Computed values

crystal & symmetry & system & theory & remark & result \\
\hline
TaTe$_4$ & P4/mcc & electrons in the conduction band & r2SCAN + SOC & The undoped crystal's own electrons and holes change the coefficient by 10 μV/K or more up to 10²¹ per cm³ at 300 K, up to 10²¹ at 600 K and up to 10²¹ at 900 K, and the second set's often at heavier doping and lower temperature too. Those values hang on the overlap, and on giving electrons and holes the same relaxation time. r2SCAN can close a real gap. HSE06 gives these bands no gap & thermoelectric power at 600 K and a carrier density of 1e+18 cm⁻³ -11 μV K⁻¹; thermoelectric power at 600 K and a carrier density of 1e+19 cm⁻³ -11 μV K⁻¹; thermoelectric power at 600 K and a carrier density of 1e+20 cm⁻³ -11 μV K⁻¹; thermoelectric power at 600 K and a carrier density of 1e+21 cm⁻³ -6 μV K⁻¹ \\
CaGe(PO4)2 & C2/c & holes & HSE06 + SOC & - & thermoelectric power at 600 K and a carrier density of 1e+18 cm⁻³ 711 μV K⁻¹; thermoelectric power at 600 K and a carrier density of 1e+19 cm⁻³ 512 μV K⁻¹; thermoelectric power at 600 K and a carrier density of 1e+20 cm⁻³ 318 μV K⁻¹; thermoelectric power at 600 K and a carrier density of 1e+21 cm⁻³ 145 μV K⁻¹ \\
Li2BeSiO4 & C2221 & electrons & r2SCAN + SOC & - & thermoelectric power at 600 K and a carrier density of 1e+18 cm⁻³ -512 μV K⁻¹; thermoelectric power at 600 K and a carrier density of 1e+19 cm⁻³ -316 μV K⁻¹; thermoelectric power at 600 K and a carrier density of 1e+20 cm⁻³ -138 μV K⁻¹ \\
Ca3Si2P4 & P21/c & electrons & r2SCAN + SOC & The undoped crystal's own electrons and holes change the coefficient by 10 μV/K or more up to 10¹⁸ per cm³ at 900 K, and the second set's often at heavier doping and lower temperature too. Those values hang on the gap, and on giving electrons and holes the same relaxation time. r2SCAN usually makes a gap too narrow. HSE06 gives these bands a gap of 1.52 eV & thermoelectric power at 600 K and a carrier density of 1e+18 cm⁻³ -620 μV K⁻¹; thermoelectric power at 600 K and a carrier density of 1e+19 cm⁻³ -422 μV K⁻¹; thermoelectric power at 600 K and a carrier density of 1e+20 cm⁻³ -228 μV K⁻¹; thermoelectric power at 600 K and a carrier density of 1e+21 cm⁻³ -72 μV K⁻¹ \\
Y3ScO6 & Cmc21 & holes & HSE06 + SOC & - & thermoelectric power at 600 K and a carrier density of 1e+18 cm⁻³ 736 μV K⁻¹; thermoelectric power at 600 K and a carrier density of 1e+19 cm⁻³ 538 μV K⁻¹; thermoelectric power at 600 K and a carrier density of 1e+20 cm⁻³ 340 μV K⁻¹; thermoelectric power at 600 K and a carrier density of 1e+21 cm⁻³ 150 μV K⁻¹ \\
CdSb$_2$ & I4$_1$22 & hole transport & HSE06 + SOC & - & thermoelectric power at 600 K and a carrier density of 1e+18 cm⁻³ 227 μV K⁻¹; thermoelectric power at 600 K and a carrier density of 1e+19 cm⁻³ 432 μV K⁻¹; thermoelectric power at 600 K and a carrier density of 1e+20 cm⁻³ 266 μV K⁻¹; thermoelectric power at 600 K and a carrier density of 1e+21 cm⁻³ 111 μV K⁻¹ \\
BaGaNbO5 & C2/c & holes & r2SCAN + SOC & - & thermoelectric power at 600 K and a carrier density of 1e+18 cm⁻³ 784 μV K⁻¹; thermoelectric power at 600 K and a carrier density of 1e+19 cm⁻³ 586 μV K⁻¹; thermoelectric power at 600 K and a carrier density of 1e+20 cm⁻³ 388 μV K⁻¹; thermoelectric power at 600 K and a carrier density of 1e+21 cm⁻³ 194 μV K⁻¹ \\
zinc-blende CdTe & F-43m & holes & r2SCAN + SOC & The undoped crystal's own electrons and holes change the coefficient by 10 μV/K or more up to 10¹⁸ per cm³ at 900 K, and the second set's often at heavier doping and lower temperature too. Those values hang on the gap, and on giving electrons and holes the same relaxation time. r2SCAN usually makes a gap too narrow. HSE06 gives these bands a gap of 1.28 eV & thermoelectric power at 600 K and a carrier density of 1e+18 cm⁻³ 564 μV K⁻¹; thermoelectric power at 600 K and a carrier density of 1e+19 cm⁻³ 367 μV K⁻¹; thermoelectric power at 600 K and a carrier density of 1e+20 cm⁻³ 182 μV K⁻¹; thermoelectric power at 600 K and a carrier density of 1e+21 cm⁻³ 64 μV K⁻¹ \\
t-ZrO$_2$ & - & hole transport & HSE06 + SOC & - & thermoelectric power at 600 K and a carrier density of 1e+18 cm⁻³ 858 μV K⁻¹; thermoelectric power at 600 K and a carrier density of 1e+19 cm⁻³ 660 μV K⁻¹; thermoelectric power at 600 K and a carrier density of 1e+20 cm⁻³ 461 μV K⁻¹; thermoelectric power at 600 K and a carrier density of 1e+21 cm⁻³ 267 μV K⁻¹ \\
Bi$_3$InTe$_6$ & R3m & electrons in the conduction band & r2SCAN + SOC & The undoped crystal's own electrons and holes change the coefficient by 10 μV/K or more up to 10¹⁹ per cm³ at 300 K, up to 10¹⁹ at 600 K and up to 10²⁰ at 900 K, and the second set's often at heavier doping and lower temperature too. Those values hang on the gap, and on giving electrons and holes the same relaxation time. r2SCAN usually makes a gap too narrow. HSE06 gives these bands a gap of 0.03 eV & thermoelectric power at 600 K and a carrier density of 1e+18 cm⁻³ -68 μV K⁻¹; thermoelectric power at 600 K and a carrier density of 1e+19 cm⁻³ -100 μV K⁻¹; thermoelectric power at 600 K and a carrier density of 1e+20 cm⁻³ -123 μV K⁻¹ \\
Mg$_2$TaN$_3$ & C2/c & electrons in the conduction band & HSE06 + SOC & - & thermoelectric power at 600 K and a carrier density of 1e+18 cm⁻³ -593 μV K⁻¹; thermoelectric power at 600 K and a carrier density of 1e+19 cm⁻³ -396 μV K⁻¹; thermoelectric power at 600 K and a carrier density of 1e+20 cm⁻³ -206 μV K⁻¹; thermoelectric power at 600 K and a carrier density of 1e+21 cm⁻³ -68 μV K⁻¹ \\
ThOSe & P4/nmm & holes & HSE06 + SOC & - & thermoelectric power at 600 K and a carrier density of 1e+18 cm⁻³ 493 μV K⁻¹; thermoelectric power at 600 K and a carrier density of 1e+19 cm⁻³ 301 μV K⁻¹; thermoelectric power at 600 K and a carrier density of 1e+20 cm⁻³ 150 μV K⁻¹; thermoelectric power at 600 K and a carrier density of 1e+21 cm⁻³ 53 μV K⁻¹ \\
CaV$_2$O$_2$F$_8$ & C2/m & electrons in the conduction band & HSE06 + SOC & The electrons are so heavy that they may hop rather than move in bands, which the calculation assumes & thermoelectric power at 600 K and a carrier density of 1e+18 cm⁻³ -845 μV K⁻¹; thermoelectric power at 600 K and a carrier density of 1e+19 cm⁻³ -647 μV K⁻¹; thermoelectric power at 600 K and a carrier density of 1e+20 cm⁻³ -448 μV K⁻¹; thermoelectric power at 600 K and a carrier density of 1e+21 cm⁻³ -249 μV K⁻¹ \\
In$_3$AsSe$_3$ & Pmn2$_1$ & electrons in the conduction band & HSE06 + SOC & - & thermoelectric power at 600 K and a carrier density of 1e+18 cm⁻³ -318 μV K⁻¹; thermoelectric power at 600 K and a carrier density of 1e+19 cm⁻³ -142 μV K⁻¹; thermoelectric power at 600 K and a carrier density of 1e+20 cm⁻³ -41 μV K⁻¹ \\
AgAlGeSe$_4$ & I-4 & hole transport & r2SCAN + SOC & - & thermoelectric power at 600 K and a carrier density of 1e+18 cm⁻³ 774 μV K⁻¹; thermoelectric power at 600 K and a carrier density of 1e+19 cm⁻³ 576 μV K⁻¹; thermoelectric power at 600 K and a carrier density of 1e+20 cm⁻³ 378 μV K⁻¹; thermoelectric power at 600 K and a carrier density of 1e+21 cm⁻³ 182 μV K⁻¹ \\
Na$_2$MgB$_4$N$_4$H$_{20}$ & I4$_1$/a & hole transport & HSE06 + SOC & The holes are so heavy that they may hop rather than move in bands, which the calculation assumes & thermoelectric power at 600 K and a carrier density of 1e+18 cm⁻³ 812 μV K⁻¹; thermoelectric power at 600 K and a carrier density of 1e+19 cm⁻³ 614 μV K⁻¹; thermoelectric power at 600 K and a carrier density of 1e+20 cm⁻³ 415 μV K⁻¹; thermoelectric power at 600 K and a carrier density of 1e+21 cm⁻³ 216 μV K⁻¹ \\